compound, symmetry, functional, result
In6SbBi, "P-6m2, No. 187", PBE, cell volume (8 atoms) 252.5 Å³; volume per atom 31.56 Å³
La4Cu6ZnCdSn8, "I-42m, No. 121", PBEsol, cell volume 862.1 Å³; number of formula units Z 2
BaGaSn2, "P2_1/m, No. 11", r2SCAN, cell volume (8 atoms) 243.6 Å³; volume per atom 30.45 Å³
PbSiO4, "I4_1md, No. 109", PET-OMAD-S (machine-learned potential), cell volume (24 atoms) 264.2 Å³; volume per atom 11.01 Å³
Pd5Ag2S, "I4mm, No. 107", r2SCAN, cell volume 256.1 Å³; number of atoms in the cell 16; volume per atom 16.01 Å³
Ti5MoSn2, "P-4m2, No. 115", PBEsol, cell volume 136.2 Å³; number of atoms in the cell 8
Hf14Os20Ga11, I4/m, r2SCAN, cell volume 1434 Å³; number of atoms in the cell 90
KAlBi, Immm, r2SCAN, cell volume 443.0 Å³; number of atoms in the cell 12; volume per atom 36.92 Å³
Mn2IrAl, "F-43m, No. 216", r2SCAN, cell volume (Z = 4) 221.6 Å³
BeZn3Te3S, "Cm, No. 8", PBEsol, cell volume (Z = 2) 382.9 Å³
CaRh2GaSi, "I4mm, No. 107", HSE06, cell volume 173.5 Å³; number of atoms in the cell 10
Sc2Ge2S5, P-3m1, vdW-DF-C09, cell volume 184.1 Å³; number of formula units Z 1
Cs2GeBrCl4I, I4mm, PBEsol, cell volume 574.6 Å³; number of formula units Z 2; volume per atom 31.92 Å³
LiY3SiS7, P63, r2SCAN, cell volume 479.8 Å³; number of formula units Z 2
PtTi15O32, "Fmmm, No. 69", r2SCAN, cell volume 2004 Å³; number of atoms in the cell 192; volume per atom 10.44 Å³
Y7Cu3Te12, "P1, No. 1", r2SCAN, cell volume 689.5 Å³; number of formula units Z 1
SbCl3, "R-3, No. 148", r²SCAN+D4, cell volume (hexagonal axes) 832.8 Å³; number of formula units Z 6
Ti4In5Al, P4/m, r2SCAN, cell volume 191.6 Å³; number of atoms in the cell 10
Ta3Ru8Al3Sn2, "R-3m, No. 166", r²SCAN+rVV10, "cell volume (hexagonal axes, Z = 3) 711.8 Å³; volume per atom 14.83 Å³"
Zr3NbSb, "C2/m, No. 12", r2SCAN, cell volume (Z = 4) 433.2 Å³; volume per atom 21.66 Å³
SrLaAlTiO6, "F-43m, No. 216", r2SCAN, cell volume 454.0 Å³; number of atoms in the cell 40; volume per atom 11.35 Å³
BaSr3Zn4O8, "Pm, No. 6", PBEsol, cell volume (16 atoms) 223.4 Å³
Ag, R-3m, EAM (force field), cell volume (hexagonal axes) 153.3 Å³; number of atoms in the cell 9; volume per atom 17.03 Å³
C14H16Cl2N2O6, "P-1, No. 2", r²SCAN+D3(BJ)-ATM, cell volume 381.0 Å³; number of atoms in the cell 40; volume per atom 9.524 Å³
Cd4HgSeTe4, "R3m, No. 160", r²SCANh, "cell volume (hexagonal axes, 30 atoms) 1012 Å³"
CdP2, "I4_122, No. 98", r2SCAN, cell volume 269.2 Å³; number of atoms in the cell 12
K3LiNiCl6, "R-3m, No. 166", r²SCAN+U+rVV10, cell volume (hexagonal axes) 851.7 Å³; number of atoms in the cell 33; volume per atom 25.81 Å³
Sr2CoTeO6, "P2_1/c, No. 14", r²SCAN+rVV10, cell volume (Z = 2) 248.4 Å³
Li2RuSi, "I4/mmm, No. 139", PBEsol, cell volume 210.2 Å³; number of formula units Z 4; volume per atom 13.14 Å³
SnGe4Si, "P3m1, No. 156", MACE-MPA-0 (machine-learned potential), cell volume 296.5 Å³; number of formula units Z 2; volume per atom 24.71 Å³
Cu2ScAlSe4, "I-42m, No. 121", PBEsol, cell volume 358.7 Å³; number of formula units Z 2; volume per atom 22.42 Å³
RbHf6(CN2)2F21, "Fmm2, No. 42", r²SCANh, cell volume 2392 Å³; number of formula units Z 4